First-principles data

When orthorhombic SbNO (space group I2_12_12_1) is calculated with BEEF-vdW, the volume of the unit cell is 247.0 Å³, the number of atoms in the cell is 12 and the volume per atom is 20.58 Å³. We ran rVV10 on trigonal Ga2Ca2S5 (space group P-3m1) and found that its volume of the unit cell is 208.6 Å³, its number of formula units Z is 1 and its volume per atom is 23.18 Å³. We ran DFT (PBEsol) on Mn2Rh6B (space group Fm-3m) and found that its volume of the unit cell is 465.4 Å³ and its number of atoms in the cell is 36. When trigonal Al2YGe2 (space group P-3m1) is calculated with DFT (PBEsol), the volume of the unit cell (Z = 1) is 102.1 Å³. We ran HSE06 hybrid DFT on rhombohedral Pd3V (space group R-3m) (remark: doubtful) and found that its volume of the unit cell (hexagonal axes, 12 atoms) is 178.5 Å³. When tetragonal FeNb4Si (space group P4/mcc) is calculated with r2SCAN meta-GGA, the volume of the unit cell (12 atoms) is 194.2 Å³ and the volume per atom is 16.18 Å³. When orthorhombic Ce2N2Cl5 (space group Cmmm) is calculated with SevenNet-0 (machine-learned potential), the volume of the unit cell (18 atoms) is 537.6 Å³ and the volume per atom is 29.87 Å³. When tetragonal Ru2VTa (space group I4/mmm) is calculated with DFT (PBEsol), the volume of the unit cell is 115.2 Å³ and the number of formula units Z is 2. When tetragonal Fe4Sb (space group I4/mmm) is calculated with r2SCAN meta-GGA, the volume of the unit cell (Z = 2) is 140.0 Å³. We ran DFT (PBE) on hexagonal CuO (cupric oxide) (space group P6_3mc) and found that its volume of the unit cell (Z = 2) is 46.43 Å³. When monoclinic Cu2YO4 (space group C2/c) is calculated with r2SCAN meta-GGA, the volume of the unit cell is 303.5 Å³ and the number of atoms in the cell is 28. When monoclinic WHfY2O8 (space group C2) is calculated with r2SCAN meta-GGA, the volume of the unit cell (24 atoms) is 296.6 Å³. When monoclinic ScLiN2Br2 (space group P2_1/c) is calculated with PET-MAD-S 1.6 (machine-learned potential), the volume of the unit cell (Z = 2) is 283.1 Å³ and the volume per atom is 23.59 Å³. We ran r2SCAN meta-GGA on HfTaAg (space group P4/nmm) and found that its volume of the unit cell is 112.9 Å³ and its number of atoms in the cell is 6. When monoclinic TaLaBa2O6 (space group C2/m) is calculated with r2SCAN meta-GGA, the volume of the unit cell is 323.8 Å³ and the number of formula units Z is 2. When monoclinic Sn2Cu3Ni3 (space group Pm) is calculated with WC, the volume of the unit cell (Z = 1) is 106.1 Å³.